Simulation summary

HSE06 predicts that Cs2Ba2US6 in C2/m has a calculated min. direct gap of 2.43 eV, a calculated band gap including spin-orbit coupling of 2.20 eV and a calculated smallest same-k valence-to-conduction gap with SOC of 2.20 eV. HSE06 predicts that Ca2ZnSb2 in Ibam has a calculated min. direct gap of 0.75 eV and a calculated band gap including spin-orbit coupling of 0.00 eV. HSE06 gives Ba2LaRuO6 in C2/m a calculated min. direct gap of 2.54 eV. HSE06 predicts that Pb3In4O12 in R3 has a calculated min. direct gap of 1.31 eV. As measured, CaTiO3 (orthorhombic perovskite, Pnma) has a smallest direct gap of 3.5 eV (Gamma-Gamma, approximate). RPBE predicts that cubic calcium titanate has a calculated min. direct gap of 2.34 eV. HSE06 gives Cs2PaI6 in Fm-3m a calculated min. direct gap of 3.16 eV. HSE06 gives Cr(Se2O5)(HSeO3) in P21/c a calculated min. direct gap of 4.71 eV. Measurements on Rb3Ta2AsS11 (Cc) find an optical gap of 2.21 eV (powder, electronic absorption spectroscopy). r2SCANh gives Rb3Ta2AsS11 in Cc (on the r2SCAN+rVV10 structure) a calculated min. direct gap of 2.80 eV. As measured, IrAs2 (P21/c) has an optical gap of 1.0 eV (298 K, approximate). HSE06 predicts that iridium diarsenide in P2/c has a calculated min. direct gap of 1.19 eV and a calculated band gap including spin-orbit coupling of 0.82 eV. HSE06 gives Ag3InCl2F6 in C2/m a calculated min. direct gap of 0.67 eV. HSE06 gives CsCu3O2 in P-3m1 a calculated min. direct gap of 2.94 eV and a calculated band gap including spin-orbit coupling of 2.77 eV. As measured, PbBi2Se4 (R-3m) has a band gap of 0.32 eV. HSE06 gives PbBi2Se4 in R-3m a calculated min. direct gap of 0.90 eV, a calculated band gap including spin-orbit coupling of 0.21 eV and a calculated smallest same-k valence-to-conduction gap with SOC of 0.21 eV.